DFT results

formula & symmetry & theory & remark & result \\
\hline
NiGe4 & R-3m & r²SCAN & - & net moment per formula unit 0.00 μB \\
Ag2AuAsS4 & Pmn21 & r²SCAN+rVV10 & - & net moment per formula unit 0.00 μB \\
Ni-Rh compound Ni3Rh8 & C2/m & r²SCAN & - & net magnetic moment 0.00 μB/formula unit \\
Na7Be8MnSiO4(AsO4)7 & I-4 & r²SCAN & the magnetic order is undecided & total magnetic moment per formula unit 5.00 μB \\
half-Heusler MgPdSb & F-43m & r²SCAN+rVV10 & - & total magnetic moment per formula unit 0.00 μB \\
zirconium iron oxide (ZrFe5O3) & P31m & HSE & another spin order may be lower & magnetic moment 15.98 μB per formula unit \\
Si2S & Cmcm & r²SCAN+D4 & - & net magnetic moment 0.00 μB/formula unit \\
L21 Rh2HfAl & - & r²SCAN & the magnetic order is undecided & magnetic moment per formula unit 0.29 μB \\
iron gallium germanide (Fe3GaGe2) & P6/mmm & GGA-PBEsol & other calculations of this phase find no net moment & total magnetic moment 4.25 μB/formula unit \\
BaAg2SnS4 & I222 & r²SCAN+rVV10 & - & net moment 0.00 μB per formula unit \\
filled skutterudite BaIr4As12 & - & r²SCAN & - & magnetic moment 0.00 μB per formula unit \\
Fe-Pt-Ni compound FePt2Ni & P4/mmm & GGA-PBE & - & total magnetic moment per formula unit 4.83 μB \\